DFT results

La5RhSn2 (space group #55) by DFT (r2SCAN) → interband part of Im ε(ω) at a photon energy of 0.5 eV 52, interband part of Im ε(ω) at a photon energy of 0.75 eV 31, interband part of Im ε(ω) at a photon energy of 1 eV 27, interband part of Im ε(ω) at a photon energy of 1.25 eV 23, interband part of Im ε(ω) at a photon energy of 1.5 eV 20, interband part of Im ε(ω) at a photon energy of 2 eV 16
BaPtSn2 (space group #166) by DFT (r2SCAN) → interband part of Im ε(ω) at a photon energy of 0.5 eV 12, interband part of Im ε(ω) at a photon energy of 0.75 eV 9.4, interband part of Im ε(ω) at a photon energy of 1 eV 19, interband part of Im ε(ω) at a photon energy of 1.25 eV 21, interband part of Im ε(ω) at a photon energy of 1.5 eV 16, interband part of Im ε(ω) at a photon energy of 2 eV 8.9